Calculated properties

DFT-r2SCAN predicts that PtZnSi (space group Pnma) has a spectral reflectance R(λ) at 450 nm of 48 %, a spectral reflectance R(λ) at 550 nm of 49 %, a spectral reflectance R(λ) at 633 nm of 56 % and a spectral reflectance R(λ) at 650 nm of 58 %.

DFT-r2SCAN predicts that SrPd2GeSi (space group P4/nmm, No. 129) has an elastic constant C11 of 154 GPa, an elastic constant C12 of 56.4 GPa, an elastic constant C13 of 87.8 GPa, an elastic constant C33 of 136 GPa, an elastic constant C44 of 47.6 GPa and an elastic constant C66 of 26.1 GPa.

PET-OMat-S (machine-learned potential) predicts that NiAg2Cu2Al5 (space group Cm, No. 8) has a cell volume per atom of 15.2 Å3/atom.

DFT-PBEsol predicts that FePd2Pt (space group Fmmm) has a total magnetic moment per atom of 1.01 μB per atom.

DFT-r2SCAN predicts that MgCoRhSn (space group F-43m, No. 216) has a shear modulus μ of 70.8 GPa, a Young's modulus (Y) of 180 GPa, a Poisson ratio of 0.27, a ρ of 8.37 g/cm³, a bulk modulus of elasticity of 134 GPa and a universal elastic anisotropy index of 0.66.

DFT-r2SCAN predicts that Pd5AuH4 (space group C2/m) has an ωp of 5.07 eV, a √⟨v_F²⟩ of 6.71 ×10⁵ m/s, a ρ0λ product of 13.3 ×10⁻¹⁶ Ω m², a lowest free-carrier plasma energy of 4.23 eV, a largest principal plasma frequency of 5.97 eV and a resistivity × MFP along the best axis of 9.16 ×10⁻¹⁶ Ω m².

DFT-r2SCAN gives the Y4Se3S2(101) surface (space group C2/m, No. 12) a work function Φ of 3.12 eV.

DFT-r2SCAN gives Mn3Pd20P6 (space group Fm-3m, No. 225) a calculated E_gap of 0.00 eV.

r2SCAN+rVV10 predicts that CoScTe (space group F-43m, No. 216) has a ρ of 7.13 g/cm³, a ΔE vs. competing phases of 134 meV/atom and a cohesive energy (E_coh) of 4.70 eV per atom.

DFT-PBEsol predicts that CdHgZn2S4 (space group R3m, No. 160) has an incompressibility of 67 GPa.

DFT-r2SCAN predicts that the (001) surface of BaSn(AsO4)2 (space group C2/m) has a surface energy of 0.71 J m-2.

DFT-r2SCAN predicts that W2Ru5GaB2 (space group P4/mbm, No. 127) has a minimum ruthenium–boron bond distance d_min of 2.13 Å, a minimum ruthenium–gallium bond distance d_min of 2.55 Å and a minimum tungsten–boron bond distance d_min of 2.57 Å.

DFT-r2SCAN predicts that SrTiO3 (space group P2_1/m, No. 11) has a mean optical dielectric constant of 3.40, a ⟨ε_static⟩ of 9.8, an average polar phonon energy of 63 meV and a ⟨ħω_ph⟩ of 43 meV. When SrTiO3 (Pm-3m) is measured, the static permittivity is 310 (293 K). When SrTiO3 (perovskite, Pm-3m) is measured, the electronic permittivity is 5.2.

r2SCAN+rVV10 with HSE06 band edges predicts that a Cd vacancy in ordered Hg0.25Cd0.75Te (space group P-4m2, No. 115) (2f site at (0.5, 0.5, 0.25)) has a number of unpaired electrons per defect of charge +2 of 0.00, a number of unpaired electrons per defect of charge 0 of 0.00, a number of unpaired electrons per defect of charge -1 of 1 and a number of unpaired electrons per defect of charge -2 of 0.00.

DFT-r2SCAN predicts that LaBiO4 (space group C2/c, No. 15) has a m* of holes at 2° from the normal to (001) of 3.0 m₀, an effective mass of holes in the b direction of 3.2 m₀ and a hole effective mass at 2° from the a axis of 6.2 m₀.

r2SCAN+rVV10 gives BiSnTe2 (space group Cmcm, No. 63) a density of states at the Fermi energy of 0.40 per eV per atom.

DFT-r2SCAN gives Sr2AgSi3 (space group Fmmm, No. 69) an ε″ (interband, 0.5 eV) of 8.6, an ε″ (interband, 0.75 eV) of 13, an ε″ (interband, 1 eV) of 20, an ε″ (interband, 1.25 eV) of 11, an ε″ (interband, 1.5 eV) of 8.5 and an ε″ (interband, 2 eV) of 11.

r2SCAN with HSE06 band edges predicts that F replacing S in Sr2ScGaS5 (space group Cmc2_1, No. 36) (at (0, 0.35, 0.68), Wyckoff 4a) (remark: further charges may be stable) has a number of unpaired electrons per defect of charge +1 of 0.00 and a number of unpaired electrons per defect of charge 0 of 1.

vdW-DF2 gives MoCo3 (space group P4/mmm, No. 123) a total magnetic moment per atom of 0.92 μB per atom.

r2SCAN+rVV10 shifted to the HSE06 gap predicts that C34H42Cl2N2 (space group P-1) has a lowest photon energy with direct absorption coefficient α_dir ≥ 1 μm⁻¹ of 4.75 eV, a calculated onset–gap separation (E_onset − E_gap) of 0.05 eV, a lowest photon energy with direct absorption coefficient α_dir ≥ 10 μm⁻¹ of 4.89 eV, an α_direct at λ = 589 nm of 0.00 per μm and an ideal solar conversion efficiency of a 0.5 micron thick PV cell without phonon-assisted absorption of 0.0 %.

r2SCAN+rVV10 predicts that Sr3BiP (space group Pnma, No. 62) has an electric field gradient (EFG) Vzz at bismuth nuclei of -11.4 ×10²¹ V/m², a bismuth electric field gradient (EFG) asymmetry parameter of 0.05, an absolute value of the nuclear quadrupole coupling constant of bismuth of 116 MHz, a max. NQR freq. (Bi) of 19.4 MHz, an electric field gradient (EFG) Vzz at phosphorus nuclei of 1.43 ×10²¹ V/m² and a phosphorus electric field gradient (EFG) asymmetry parameter of 0.95.

r2SCAN+rVV10 predicts that CrGeTe6 (space group C2/m, No. 12) has a total magnetic moment per atom of 0.34 μB per atom.

PBE0 gives N on O's site next to Sn on Ga's site in β-Ga2O3 (space group C2/m) a complex binding energy for N_{O}• + Sn_{Ga}• ⇌ (N_{O}–Sn_{Ga})•• (> 0 is attractive) of -0.48 eV, a complex binding energy for N_{O}× + Sn_{Ga}• ⇌ (N_{O}–Sn_{Ga})• (> 0 is attractive) of -0.02 eV and a complex binding energy for N_{O}′ + Sn_{Ga}• ⇌ (N_{O}–Sn_{Ga})× (> 0 is attractive) of 0.74 eV.

DFT-r2SCAN predicts that Ca3YSn12 (space group P4/mmm, No. 123) has an electronic density of states N(EF) with SO coupling of 0.38 per eV per atom.

r2SCAN+rVV10 with HSE06 band edges predicts that tetragonal Ba4Sb2O(101) on a monoclinic Al2Ge2O7(11-1) substrate has a VBM of Ba4Sb2O relative to Al2Ge2O7 of 4.61 eV and a CBM of Ba4Sb2O relative to Al2Ge2O7 of -0.0889 eV.

DFT-r2SCAN gives Sm3HoO6 (space group R-3) a Bader partial charge averaged over Sm sites of 2.16 e, a Bader partial charge averaged over Ho sites of 2.15 e and a Bader partial charge averaged over O sites of -1.44 e.

r2SCAN+rVV10 gives BaZnSe2 (space group Pmc2_1, No. 26) a ΔEf of -1.53 eV per atom.

DFT-r2SCAN gives the Sc4C2As(130) surface (space group Cmcm, No. 63) (terminated by As over Sc) a surface energy of 1.13 J m-2.

r2SCAN with HSE06 band edges predicts that an As interstitial defect in hafnon (HfSiO4) (at the allowed chemical potentials that minimize its formation energy) (remark: further charges may be stable) has an E_form (EF at midgap) of 8.41 eV.

r2SCAN+rVV10 with HSE06 band edges gives monolayer HfNI stacked on monolayer PbBi2Te4 (remark: this method failed a lab check: barrier for holes) a VBM of PbBi2Te4 relative to HfNI of -0.318 eV.

DFT-r2SCAN predicts that Zr6C2O3N (space group C2/m, No. 12) has a L* (CIELAB colour) of 87, an a* value of -2, a CIE b* of 7 and a chroma in the CIE L*a*b* colour space of 7.

r2SCAN+rVV10 predicts that Pm-3m NdCd(100) on Fm-3m CdO(100) (remark: this method failed a lab check: work of separation) has an ideal work of separation (W_sep) of 2.30 J m-2.